Computed values

| Compound | Symmetry | System | Method | Remark | Result |
|---|---|---|---|---|---|
| Rb2Hg2PdBr8 | C2/m | - | r2SCAN+rVV10 | - | electron effective mass along b 0.69 m₀; electron effective mass m* along a direction tilted 6° from the reciprocal axis a* 3.2 m₀ |
| BaPdRuGe2 | I-4m2 | - | rMS-RPBEl | - | formation energy from the elements -0.60 eV per atom |
| FeCo3N | Pm-3m | +2.4% uniaxial strain along [110] | PET-OMat-S (machine-learned potential) | - | average volume per atom 10.5 Å3/atom |
| trigonal Ti8N7 | P-3m1 | - | r2SCAN with the coupling to phonons | - | linear specific heat coefficient at the r2SCAN level 20.70 mJ/(mol K²) |
| stannite Cu2CdSiTe4 | I-42m | - | PBEsol+D3(BJ) | - | formation energy from the elements 0.05 eV per atom |
| hexagonal Na6ZnS4 | P6_3mc | - | r2SCAN | - | Fröhlich coupling constant α for electrons 1.64; Eb (electron polaron) 59 meV; polaronic electron mass 0.41 m₀; Fröhlich polaron coupling constant for holes 3.49; binding energy of the hole polaron 129 meV; average LO phonon energy 35 meV |
| tetragonal Ti11Ni4 | P4_2/mnm | - | r2SCAN | - | n(Ti 3d) per atom summed over filled states 3.0; centre of gravity of the occupied Ti 3d states with respect to the Fermi energy -1.39 eV; n(Ni 3d) per atom summed over filled states 8.8; centre of gravity of the occupied Ni 3d states with respect to the Fermi energy -2.36 eV |
| tetragonal RbKCa2As2 | P4mm | - | TASK | - | conduction-band effective mass 0.93 m₀ |
| orthorhombic Ag2GaSnTe4 | Fmm2 | - | r2SCAN+rVV10 | - | N(EF) including spin-orbit coupling 0.24 per eV per atom |
| hexagonal SrMgZn2 | P6_3/mmc | - | r2SCAN | - | formation energy from the elements -0.17 eV per atom |
| orthorhombic MgCoNi | Amm2 | - | r2SCAN | - | stiffness matrix element C11 241 GPa; stiffness matrix element C12 78.9 GPa; stiffness matrix element C13 70.0 GPa; stiffness matrix element C22 227 GPa; stiffness matrix element C23 82.4 GPa; stiffness matrix element C33 218 GPa |
| TiB2O5 | Pbcn | (101) surface | r2SCAN | - | surface energy γ 0.60 J/m2 |
| rhombohedral CsRb2SbI6 | R3 | - | r2SCAN+rVV10 | - | n(Sb 5p) per atom summed over filled states 2.4; n(I 5p) per atom summed over filled states 5.5; I 5p-band center vs. VBM (occupied states) -1.10 eV |
| monoclinic Ba3Au8Zn3 | C2/m | - | r2SCAN | - | (ρλ)_max (worst transport axis) 34.7 ×10⁻¹⁶ Ω m² |
| ordered Hf0.5Zr0.5O2 | Pc | La-on-Zr substitution adjacent to a Sr-on-Hf substitution (LaZr–SrHf), atomically ordered alloy | HSE06 | the host may rearrange around La_Zr–Sr_Hf(+2); the host may rearrange around Sr_Hf(+2) | association energy for (La(Zr)-Sr(Hf))•• formed from La(Zr)× + Sr(Hf)•• (positive = bound) 0.17 eV |
| monoclinic Ni2Al5 | C2/c | (001) surface plane, 9.9 Å thin film | HSE06 | - | work function 4.46 eV |